Bi2Sb2Se3Te3 [Cm, #8]; SevenNet-l3i5+D3(BJ) (machine-learned potential); unit-cell volume (20 atoms): 605.1 Å³
BaCrI4 [I4_1md, #109]; PBE; unit cell volume: 1122 Å³; number of atoms in the cell: 24
Ba3TiAs3 [Cmce, #64]; r2SCAN+rVV10; unit-cell volume: 1835 Å³; number of formula units Z: 8
Y2Mn2O7 [Fd-3m, #227]; r2SCAN+U; cell volume V (Z = 8): 974.2 Å³
Rb2PoCl6 [Fm-3m, #225]; r2SCAN+rVV10; volume of the conventional unit cell (Z = 4): 1077 Å³
Sr2Au3Al4As [P-4m2]; r2SCAN; volume of the unit cell (10 atoms): 213.4 Å³; volume per atom: 21.34 Å³
Ca6O5F [C2/m, #12]; r2SCAN; unit cell volume: 332.5 Å³; number of formula units Z: 2
Ti3MoRu2 [Cmmm, #65]; PBEsol; conventional cell volume: 173.7 Å³; number of formula units Z: 2
Tl2NiPdCl6 [Fm-3m, #225]; r2SCAN+U; unit cell volume (Z = 4): 943.2 Å³
TiRu6Rh [Fm-3m, #225]; PET-OMat-S (machine-learned potential); unit cell volume: 449.1 Å³; number of formula units Z: 4
B2 TiRu; SCAN; cell volume V (Z = 1): 28.74 Å³; volume per atom: 14.37 Å³
Cu2CoAlO4 [P-3m1, #164]; r2SCAN; conventional cell volume (Z = 1): 78.64 Å³
Ga4PAs2Sb [Cm, #8]; PET-OMAD-S (machine-learned potential); unit-cell volume: 372.8 Å³; number of formula units Z: 2
Ge5Si2C [Cmm2, #35]; PBEsol; volume of the conventional unit cell (Z = 2): 302.9 Å³
Cu5AgAl9 [C2]; r2SCAN; unit cell volume: 426.4 Å³; number of formula units Z: 2
K6NbAs4 [P6_3mc, #186]; r2SCAN+rVV10; volume of the conventional unit cell: 752.4 Å³; number of atoms in the cell: 22
AgZnIn [P3m1, #156]; PBEsol; volume of the conventional unit cell: 55.50 Å³; number of atoms in the cell: 3
mohite (dicopper tin trisulfide); BEEF-vdW; cell volume (24 atoms): 507.6 Å³
L21 YbAu2In; PBEsol; cell volume V: 325.0 Å³; number of formula units Z: 4
TiCuGa2 [P4/mmm, #123]; r2SCAN; unit cell volume: 57.01 Å³; number of formula units Z: 1
InGaTe2 [P6_3mc, #186]; HSE06; volume of the conventional unit cell: 286.5 Å³; number of formula units Z: 2; volume per atom: 35.81 Å³
beta-potassium chromate(VI); PBEsol; conventional cell volume: 460.9 Å³; number of formula units Z: 4
Ca2Mg2SnGe [Imma, #74]; LDA; cell volume: 589.1 Å³; number of formula units Z: 4
high-pressure clinoenstatite (magnesium metasilicate) [C2/c, #15]; PET-MAD-S 1.6 (machine-learned potential); volume of the unit cell (40 atoms): 402.5 Å³
Cd3SeTe2 [I-4m2, #119]; PET-OMAD-S (machine-learned potential); conventional cell volume (12 atoms): 385.4 Å³
Ni9Pt2Co [P4/mmm]; PBE; cell volume V (Z = 1): 141.3 Å³
RbTaP2O8 [C2/m, #12]; PET-OMAD-S (machine-learned potential); cell volume V: 386.9 Å³; number of formula units Z: 2
Mg2ScTa [Pmm2, #25]; PET-OMat-S (machine-learned potential); conventional cell volume (4 atoms): 83.39 Å³
thiospinel CuTi2S4 [Fd-3m, #227]; r2SCAN; unit cell volume: 996.2 Å³; number of atoms in the cell: 56
CaTaO3 [P4/mbm, #127]; HSE06; volume of the unit cell: 122.8 Å³; number of atoms in the cell: 10
Zn4Se3Te [Cm, #8]; PBE; volume of the conventional unit cell: 400.4 Å³; number of formula units Z: 2
Hf3ZrSn2S4Se8 [Cm, #8]; rev-vdW-DF2; cell volume (36 atoms): 876.9 Å³